First-principles data

Formula; Symmetry; Method; Result
Hf2TaSi2; P4/mbm; OFR2; unit cell volume (10 atoms) 168.5 Å³
BiMg2VO6; Pnma; revPBE+D3; "unit cell volume 529.2 Å³; number of formula units Z 4; volume per atom 13.23 Å³"
Cr3Si-type V3As; -; r²SCAN; "unit cell volume 104.5 Å³; number of atoms in the cell 8"
TaSiC2; P3m1; PET-MAD-S 1.6 (machine-learned potential); "unit cell volume (8 atoms) 97.96 Å³; volume per atom 12.24 Å³"
Mo3VTeSSe6; Pm; rev-vdW-DF2; unit cell volume (12 atoms) 247.9 Å³
In3Al5As3Sb5; R3m; r²SCAN; unit cell volume (hexagonal axes, 48 atoms) 1391 Å³
Pd; -; LDA; "unit cell volume (4 atoms) 56.71 Å³; volume per atom 14.18 Å³"
Cu2SiSe3; Imm2; optB88-vdW; "unit cell volume 265.5 Å³; number of formula units Z 2; volume per atom 22.12 Å³"
TaP; Fm-3m; RPBE; "unit cell volume 131.7 Å³; number of atoms in the cell 8; volume per atom 16.47 Å³"
PdAuCd2; Fm-3m; GGA-PBE; "unit cell volume (Z = 4) 294.4 Å³; volume per atom 18.40 Å³"
Bi2Te3; R-3m; PBE+D3(BJ); "unit cell volume (hexagonal axes) 503.4 Å³; number of atoms in the cell 15"
YRh2Si2; P4/nmm; r²SCAN; "unit cell volume (10 atoms) 164.0 Å³; volume per atom 16.40 Å³"
NaTaN2; R-3m; MACE-MPA-0 (machine-learned potential); unit cell volume (hexagonal axes, Z = 3) 148.5 Å³
NaAgBe2Sb2; C2/m; GGA-PBEsol; "unit cell volume 241.7 Å³; number of formula units Z 2; volume per atom 20.14 Å³"
Hf2ZrMoN4; P4mm; MACE-MPA-0 (machine-learned potential); unit cell volume (8 atoms) 92.31 Å³
CaZn2P; Cm; GGA-PBEsol; unit cell volume (8 atoms) 157.7 Å³
Ge4SiC; P3m1; GFN1-xTB (tight binding); "unit cell volume 117.7 Å³; number of formula units Z 1"
Cs3AgPt2Te4; C2/m; r²SCAN; "unit cell volume 697.2 Å³; number of atoms in the cell 20"
GeS2; I-42d; rev-vdW-DF2; "unit cell volume 283.9 Å³; number of formula units Z 4"
CoMnO4H; P2/m; GGA-PBE; "unit cell volume 55.86 Å³; number of formula units Z 1"
SnCO4; C2; SevenNet-0 (machine-learned potential); "unit cell volume 338.9 Å³; number of atoms in the cell 24"
YSeF; P63mc; PET-MAD-S 1.6 (machine-learned potential); "unit cell volume 125.2 Å³; number of atoms in the cell 6"
NbSn2S2Se4; P3m1; rVV10; unit cell volume (9 atoms) 221.3 Å³
LaNi2BiAs; P4/nmm; r²SCAN; "unit cell volume 195.5 Å³; number of formula units Z 2"
L12 TiPd3; -; GGA-PBEsol; "unit cell volume 57.90 Å³; number of atoms in the cell 4"
Cr2TiO5; Cmcm; HSE06; unit cell volume (32 atoms) 349.4 Å³
Sr2AlNbO6; P4/mmm; GGA-PBE; unit cell volume (Z = 1) 123.4 Å³
SrCoSO2; P4/mmm; GGA-PBE; "unit cell volume 72.68 Å³; number of atoms in the cell 5"
Y3CrO6; R-3; r²SCAN; "unit cell volume (hexagonal axes) 804.6 Å³; number of atoms in the cell 60"
YOI; R-3m; PBEsol+D3(BJ); "unit cell volume (hexagonal axes) 392.9 Å³; number of formula units Z 6"
Cd2Zn2SeTe3; P3m1; r²SCAN; "unit cell volume 242.9 Å³; number of formula units Z 1"
CoPdZnO4; Imma; r²SCAN; unit cell volume (28 atoms) 294.1 Å³